When Mg2Al3InTe8 (space group Pm) is calculated with DFT-PBEsol, the unit cell volume is 454.8 Å³ and the number of formula units Z is 1. We ran PBE+D3 on selenium (space group Pm-3m, #221) and found that its unit cell volume (1 atom) is 22.31 Å³ and its volume per atom is 22.31 Å³. When AlBaInO4 (space group I4mm, #107) is calculated with DFT-PBEsol, the unit cell volume (Z = 2) is 181.1 Å³. When CeHfO4 (space group P4/mmm, #123) is calculated with MACE-MPA-0 (machine-learned potential), the unit cell volume (Z = 1) is 73.32 Å³. When La2Co4Bi3As (space group Amm2) is calculated with DFT-PBEsol, the unit cell volume (20 atoms) is 407.1 Å³. We ran DFT-PBEsol on Cl5Cs2Ni (space group I4mm, #107) and found that its unit cell volume is 505.6 Å³ and its number of atoms in the cell is 16. We ran PET-MAD-S 1.6 (machine-learned potential) on Y5NbZn6 (space group Immm) and found that its unit cell volume is 509.8 Å³ and its number of formula units Z is 2. When CaGe2NiRu (space group I-4m2, #119) is calculated with DFT-PBEsol, the unit cell volume (10 atoms) is 168.0 Å³. We ran DFT-r2SCAN on AlGe2MgMn2 (space group P4mm, #99) and found that its unit cell volume is 100.0 Å³ and its number of formula units Z is 1. We ran DFT-PBEsol on Bi2GaIn (space group I-42d, #122) and found that its unit cell volume is 554.7 Å³, its number of formula units Z is 4 and its volume per atom is 34.67 Å³. We ran PET-MAD-S 1.6 (machine-learned potential) on B2 sodium iodide and found that its unit cell volume is 64.44 Å³ and its number of atoms in the cell is 2. When gadolinium titanium tantalate (space group P2_1/c, #14) is calculated with DFT-r2SCAN, the unit cell volume is 431.3 Å³, the number of formula units Z is 4 and the volume per atom is 11.98 Å³. We ran DFT-HSE06 on silver orthovanadate (space group Cmcm, #63) and found that its unit cell volume is 513.3 Å³, its number of atoms in the cell is 32 and its volume per atom is 16.04 Å³. When Al12Nb5TaTi6 (space group I4mm, #107) is calculated with DFT-r2SCAN, the unit cell volume (48 atoms) is 786.4 Å³ and the volume per atom is 16.38 Å³. We ran B3LYP on NaBO2 (space group R-3c) and found that its unit cell volume (hexagonal axes, Z = 18) is 809.3 Å³ and its volume per atom is 11.24 Å³. When NaSb (space group F-43m, #216) is calculated with PBE+D3, the unit cell volume is 324.3 Å³, the number of formula units Z is 4 and the volume per atom is 40.54 Å³. We ran DFT-PBEsol on Dy4SiSe3 (space group I4/mmm) (remark: doubtful: the run may have ended in a false, metastable or unconverged electronic or spin state) and found that its unit cell volume is 382.4 Å³ and its number of formula units Z is 2. When BiGaSe2Te (space group P3m1, #156) is calculated with rev-vdW-DF2, the unit cell volume is 406.0 Å³ and the number of formula units Z is 3. We ran DFT-HSE06 on CuPt2Zn (space group I-4m2, #119) and found that its unit cell volume is 113.4 Å³ and its number of formula units Z is 2. When LuPO4 (space group P6422) is calculated with DFT-PBE, the unit cell volume (Z = 3) is 252.5 Å³ and the volume per atom is 14.03 Å³. When rock-salt scandium bismuthide is calculated with r2SCAN+rVV10, the unit cell volume is 214.2 Å³ and the number of formula units Z is 4. When scandium monoselenide (space group Cmcm, #63) is calculated with DFT-r2SCAN, the unit cell volume (16 atoms) is 327.6 Å³. When Ge2PdPtSi2 (space group R-3m, #166) is calculated with MACE-MPA-0 (machine-learned potential), the unit cell volume (hexagonal axes) is 316.6 Å³ and the number of formula units Z is 3. When Cr4MoTaV2 (space group Pmmm, #47) is calculated with DFT-r2SCAN, the unit cell volume (8 atoms) is 104.9 Å³ and the volume per atom is 13.12 Å³. When Si2CGe (space group Pmn21) is calculated with DFT-PBEsol, the unit cell volume is 118.3 Å³, the number of formula units Z is 2 and the volume per atom is 14.78 Å³. When Ir5Si3 (space group R-3m, #166) is calculated with MS2, the unit cell volume (hexagonal axes, Z = 3) is 339.6 Å³. When AuCa (space group Cmcm, #63) is calculated with DFT-r2SCAN, the unit cell volume (Z = 4) is 201.2 Å³. We ran DFT-r2SCAN on AlPSZn (space group R3m, #160) and found that its unit cell volume (hexagonal axes) is 966.7 Å³ and its number of formula units Z is 12. When cubic Laves phase Co2Sc is calculated with HISS (remark: doubtful), the unit cell volume is 343.5 Å³ and the number of atoms in the cell is 24. When MgO3Zn2 (space group Cc, #9) is calculated with DFT-r2SCAN, the unit cell volume is 283.2 Å³ and the number of atoms in the cell is 24. When beta-tin germanium is calculated with PET-OMAD-S (machine-learned potential), the unit cell volume (4 atoms) is 73.27 Å³. We ran DFT-r2SCAN on S2Sc3Se2 (space group C2/m, #12) and found that its unit cell volume is 298.1 Å³ and its number of atoms in the cell is 14.